Computed values

K4MgW3O12 [P-1]
functional: r²SCAN
K/G: 1.96
longitudinal wave velocity: 3.24 km/s
transverse acoustic velocity: 1.79 km/s
average elastic wave velocity vm: 1.99 km/s
θD: 228 K
minimum phonon thermal conductivity: 0.56 W/(m K)